Calculated properties

Fe9PtSn2 (Cmmm) by GGA-PBEsol → cell volume V 308.2 Å³, number of formula units Z 2
YRu2Si2 (I4/mmm) by GGA-PBE → volume of the conventional unit cell (Z = 2) 167.5 Å³
NiTiS2 (P3m1) by GGA-PBEsol → unit cell volume 60.04 Å³, number of formula units Z 1
MnFeCo4AlSi (P4/mmm) by r²SCAN → unit cell volume 88.80 Å³, number of formula units Z 1, volume per atom 11.10 Å³